Simulation summary

Task: estimate the PBEsol result for dicalcium germanide (Ca2Ge) in Fm-3m, No. 225.
Answer: bulk modulus 37 GPa